formula  symmetry  system  method  remark  result
Sc2Nb4Al3C3  C2/c  -  r2SCAN  -  DOS at the Fermi level 0.53 per eV per atom
Nd2TeS2  P-3m1  -  r2SCAN and r2SCAN+rVV10  -  static εr 15
monoclinic intermetallic SrRh2Bi2  P21/m  -  r2SCAN  -  DOS at the Fermi level 0.58 per eV per atom
rock-salt TiC  Fm-3m  CB electrons  r2SCAN+SOC  The undoped crystal's own electrons and holes change the coefficient by 10 μV/K or more up to 10²¹ per cm³ at 300 K, up to 10²¹ at 600 K and up to 10²¹ at 900 K, and the second set's often at heavier doping and lower temperature too. Those values hang on the overlap, and on giving electrons and holes the same relaxation time. r2SCAN can close a real gap. HSE06 gives these bands no gap  Seebeck coefficient S at T = 900 K and doping concentration 1e+18 cm⁻³ -12 uV/K; Seebeck coefficient S at T = 900 K and doping concentration 1e+19 cm⁻³ -12 uV/K; Seebeck coefficient S at T = 900 K and doping concentration 1e+20 cm⁻³ -12 uV/K; Seebeck coefficient S at T = 900 K and doping concentration 1e+21 cm⁻³ -15 uV/K
tetragonal potassium aluminum sulfide KAlS2  P-4m2  -  LDA  -  calculated bandgap 1.7 eV
rhombohedral intermetallic Pd3Cd2In2  R-3m  -  r2SCAN  -  bare intraband plasma frequency ħω_p 6.03 eV; minimum unscreened plasma energy over polarizations 4.80 eV; lowest plasmon frequency 10.69 eV; localized surface plasmon resonance quality factor −ε1/ε2 at 633 nm 2.1; solar absorptance αs (opaque) 27 %; light transmittance τv of a 10 nm layer 50 %
orthorhombic calcium platinum copper arsenide Ca3Pt3CuAs4  Pmmm  -  r2SCAN  -  reflectance at 450 nm 41 %; reflectance at 550 nm 40 %; reflectance at 633 nm 39 %; reflectance at 650 nm 39 %
monoclinic Zn3Te2Se  Cc  Te vacancy, 4a (0.39, 0.25, 0.64)  r2SCAN+rVV10 with HSE06 band edges  further charges may be stable  (2+/0) defect level above the top of the valence band 0.89 eV; (2+/0) defect level below the bottom of the conduction band 1.34 eV